Computed values

Ca₃SiO₅ (P6₃mc, #186), at 300 K by r2SCAN meta-GGA -> phonon thermal conductivity 3.5 W/m·K, k_L (no isotope scattering) 3.5 W/m·K, lattice thermal conductivity at a grain size of 100 nm 2.9 W/m·K, lattice thermal diffusivity 1.5 mm²/s, ρc_v 2.28 MJ/(m³ K), heat-capacity-weighted anharmonic phonon linewidth as a percentage of frequency 2.5
SrCa4Se5 (C2/m), (101) surface, ending in SrCa4Se5 over SrCa4Se5 by r2SCAN+rVV10 -> calculated surface bandgap E_g 2.47 eV
Sc₂MnIr₃Si₄ (P4̄m2, #115) by r2SCAN meta-GGA -> EFG tensor eigenvalue V_zz for Sc 1.97 ×10²¹ V/m², asymmetry parameter of the electric field gradient at Sc 0.10, magnitude of C_Q(Sc) 10.5 MHz, highest NQR transition frequency for Sc 2.24 MHz, asymmetry parameter of the electric field gradient at Mn 0.23
Sc4FeZn3 (P4/mmm), (110) surface, 4.5 Å film by HSE06 hybrid DFT -> calculated E_g 0.0 eV
Ta₂W₃MoN₆ (Cm, #8), neutral N monovacancy (V_N) (next to 1 Ta and 5 W), 36-atom cell, from the pure elements by HSE06 hybrid DFT (remark: doubtful: it includes the strain energy of another functional's geometry) -> formation energy -0.2 eV
Rb4CoH6 (Im-3m) by r2SCAN meta-GGA -> asymmetry parameter of the electric field gradient at H 0.00, magnitude of C_Q(H) 0.064 MHz, highest NQR transition frequency for H 0.048 MHz
Li2ZnGe (F-43m) by r2SCAN meta-GGA -> high-frequency dielectric constant 21.7, ionic contribution to the dielectric constant 10.2, RI 4.66, optical anisotropy Δn 0.000, electronic zero-frequency reflectivity R(0) 0.418, electronic polarizability 11.8 Å³ per formula unit
SrY2Ni9 (R-3m) by r2SCAN meta-GGA -> DOS at the Fermi level 0.72 per eV per atom
Ga₄AlSb₅ (R3m, #160), H interstitial (Hᵢ), in the growth that favours it most by r2SCAN+rVV10 with HSE06 band edges -> defect formation energy at the valence band maximum (q = +1) 1.63 eV, defect formation energy at the valence band maximum (q = -1) 2.18 eV
Fe2Pt (C2/m) by r2SCAN meta-GGA -> DOS at the Fermi level 0.61 per eV per atom
amorphous Al₂O₃ with a crystalline Cu₃Ir metal gate, interfacial oxygen 7 nm⁻² by r2SCAN meta-GGA (remark: a learned potential made the glass; this method failed its lab check) -> effective gate work function φ_m,eff 6.316 eV
Cd₃BeS₃Te (R3m, #160) by PET-OMAD-S (machine-learned potential) -> lowest zone-center optical phonon frequency (negative if imaginary) 49.68 cm-1
FePd2 (I4/mmm) by r2SCAN meta-GGA -> mean atoms-in-molecules (AIM) basin volume for Fe 10.7 Å3, mean atoms-in-molecules (AIM) basin volume for Pd 15.9 Å3
Ba6N3H2Br (P-3m1) by r2SCAN meta-GGA -> shear modulus G 20 GPa, Young's modulus of elasticity 50 GPa
Cu₃As (Pmmn, #59) by r2SCAN meta-GGA -> absorptive part of the interband relative permittivity at 0.5 eV 49, absorptive part of the interband relative permittivity at 0.75 eV 38, absorptive part of the interband relative permittivity at 1 eV 45, absorptive part of the interband relative permittivity at 1.25 eV 43, absorptive part of the interband relative permittivity at 1.5 eV 34, absorptive part of the interband relative permittivity at 2 eV 30
KAg₃SnSe₄ (P4̄3m, #215) by DFT (PBEsol) -> lowest zone-center optical phonon frequency (negative if imaginary) 21.89 cm-1, birefringence n_∥ − n_⊥ relative to the optic axis 0.000
Hf₂TaNbCr₈ (P4̄m2, #115), 2 + 2 superlattice by HSE06 hybrid DFT -> average DOS within approximately ±0.4 eV of the Fermi level 0.404 states/eV per atom
W₃Mo₂S₅Se₅ (Cm, #8), sheet, 2 layers by r2SCAN-L -> calculated E_g 1.3 eV
Rb₂Te(110) covered by TmTl(110), fit 3 by r2SCAN+rVV10 with HSE06 band edges (remark: this method failed a lab check: a barrier's change between two metals on one substrate; 4f levels left out) -> Schottky barrier to the conduction band 0.137 eV, Schottky barrier to the valence band 2.38 eV
Mg2HgCdS4 (I-42m), at 300 K by r2SCAN meta-GGA -> 50% thermal conductivity accumulation frequency at 100 nm grain size 105 cm-1, 90% thermal conductivity accumulation frequency at 100 nm grain size 170 cm-1
KNaLiAsS₄ (I4̄, #82) by HSE06 hybrid DFT -> average volume per atom 24 A^3/atom
Mg₂Ge₂PSb₃ (C2, #5) by PBEsol+D3(BJ) -> electron band mass 0.07 m_0
V3O5 (P-1) by HSE06 hybrid DFT -> calculated E_g^dir 1.88 eV; vs measured: V3O5 (P2/c): optical gap = 0.62 eV (298 K)
Na2LuMoO4(PO4) (Ibca), interstitial H, in the growth that favours it most by r2SCAN with HSE06 band edges (remark: further charges may be stable) -> midgap formation energy 0.25 eV
CaMgPd (Pnma, #62), (210) facet by r2SCAN+rVV10 -> γ_surf 1.0 J/m2
HfTa2Fe9 (R-3m) by r2SCAN + spin-orbit coupling -> anisotropy constant K 3.21 MJ/m³, anisotropy energy E_ani 0.36 meV per magnetic atom, anisotropy field 6.1 T, magnetic hardness parameter 1.51, theoretical limit of the magnetic energy product (BH)_max 355 kJ/m³, magnetic polarization J (spin only) 1.34 T
NaGeVS₃ (P2₁/m, #11) by r2SCAN+rVV10 -> average volume per atom 20 A^3/atom
YbRh2Si2 (I4/mmm), Pd substituting for Rh, 1 in 10 by MACE-MPA-0 (machine-learned potential) -> substitutional energy 0.7 eV
TiS₃ (P2₁/m, #11) by rev-vdW-DF2 -> total magnetic moment per atom 0.0 μ_B/atom
CrB-type TaB, dilute Si solute by r2SCAN meta-GGA (remark: it replaces B; with a chemical potential of -1.6 eV for the replaced atom) -> enthalpy of dissolution of the solute from its elemental form 0.26 eV
Ba₃Ge₂Te₆ (R3̄c, #167), H interstitial (Hᵢ) by r2SCAN, against HSE06's band edges -> defect donor level below the conduction band edge 0.86 eV, acceptor ionization energy ΔE_A from the valence band edge 1.06 eV, deepest defect energy level (above the VBM or below the CBM, whichever is closer) 0.86 eV, formation energy of H_i⁺ at the VBM 0.71 eV
BaGa₂SiSe₆ (P1, #1) by r2SCAN+rVV10 -> bulk modulus B_0 35 GPa